- trigonal PtSi4C4Sn (space group P3m1): TM cell volume (10 atoms) 125.4 Å³
- CsAgBr3 (space group I4/mmm): HSEsol cell volume 642.4 Å³, number of formula units Z 4
- La3Nb2Ge2 (space group Cmmm): DFT (r2SCAN) cell volume (140 atoms) 3672 Å³, volume per atom 26.23 Å³
- orthorhombic Cs2Mg3S4 (space group Ibam): r2SCAN+rVV10 cell volume 991.8 Å³, number of atoms in the cell 36
- tetragonal TaMo3 (space group P4/mmm): EAM (force field) cell volume 64.43 Å³, number of formula units Z 1
- orthorhombic NbNi2 (space group Immm): r2SCAN+rVV10 cell volume 76.16 Å³, number of formula units Z 2
- rhombohedral Li17Sr2 (space group R-3m): DFT (r2SCAN) cell volume (hexagonal axes) 1432 Å³, number of atoms in the cell 57
- Ca3HfSnO7 (space group Pmc21): DFT (r2SCAN) cell volume (Z = 4) 632.2 Å³
- orthorhombic HfZr2NiIr2Ga3 (space group Amm2): DFT (r2SCAN) cell volume (18 atoms) 296.6 Å³
- monoclinic manganese ferrite (MnFe2O4) (space group Cm): DFT (r2SCAN) cell volume (Z = 4) 298.5 Å³
- rock-salt MnO (space group Fm-3m): DFT (PBE) (remark: not the ground state) cell volume (Z = 4) 90.35 Å³
- orthorhombic Zr8Cr2FePt (space group C222): DFT (PBEsol) cell volume 453.6 Å³, number of formula units Z 2
- triclinic Fe2O(SO4)2(OH)·H2O (space group P1): r2SCAN+U cell volume 214.9 Å³, number of formula units Z 1
- cubic TiV4Nb (space group F-43m): hybrid DFT (HSE06) cell volume 350.6 Å³, number of formula units Z 4
- monoclinic In3Ga4NAs6 (space group Cm): DFT (r2SCAN) cell volume 645.2 Å³, number of atoms in the cell 28
- triclinic CsZnInBr5Cl (space group P1): DFT (r2SCAN) cell volume 327.9 Å³, number of atoms in the cell 9